DFT results

Crystal, Symmetry, Functional, Calculated least direct gap with spin-orbit coupling [eV]
Al1 Se6 Sn4, No. 1, r2SCAN+rVV10, 0.58